Compound  Space group  Functional  Result
HfZr3N4  P-6m2  LDA  unit cell volume (8 atoms) 91.84 Å³
WMo3Se4Te4  P3m1  SevenNet-l3i5+D3(BJ) (machine-learned potential)  unit cell volume 264.7 Å³; number of formula units Z 1
BrInS  #156  r²SCAN+D3(BJ)  unit cell volume (3 atoms) 78.57 Å³
Co3Cu3Al2  R-3m  PBEsol  unit cell volume (hexagonal axes) 274.0 Å³; number of formula units Z 3